Calculations on Co₂VGe₂ (cobalt vanadium germanide) in I4/mmm with PBEsol yield a unit-cell volume of 131.7 Å³ and a number of atoms in the cell of 10. Calculations on Sn₂LiAg₃H₄ (tin lithium silver hydride) in C2 with PBE yield a unit-cell volume of 305.2 Å³ and a number of atoms in the cell of 20. Calculations on the Ca-Au-Al compound CaAu₃Al₂ in P6/mmm with r2SCAN yield a unit-cell volume of 116.8 Å³, a number of atoms in the cell of 6 and a volume per atom of 19.46 Å³. With PBEsol, we obtain for the Hf-W compound Hf₅W in Cmmm a unit-cell volume (12 atoms) of 245.7 Å³.